Calculations on RbCuSbCl6 (P1, #1) with r2SCAN+rVV10 yield a valence-band separation Ev1 − Ev2 within the VBM spin channel of 0.08 eV. With DFT-r2SCAN, we obtain for Ag3ReCl2F6 (C2/m, #12) a valence-band separation Ev1 − Ev2 within the VBM spin channel of 0.13 eV. With r2SCAN+U, we obtain for NiRuSbO6 (P-31c) a valence-band separation Ev1 − Ev2 within the VBM spin channel of 0.00 eV.